With r²SCAN+rVV10, we obtain for tetragonal Ba2Sc2Bi2S (I4/mmm, #139) an interband ε2 (0.5 eV) of 26, an interband ε2 (0.75 eV) of 12, an interband ε2 (1 eV) of 7.4, an interband ε2 (1.25 eV) of 5.2, an interband ε2 (1.5 eV) of 6.3 and an interband ε2 (2 eV) of 9.7.
Calculations on Cs4K2SbAs (P-6m2) with r²SCAN with spin–orbit coupling yield a r2SCAN gap with the coupling of 0.49 eV.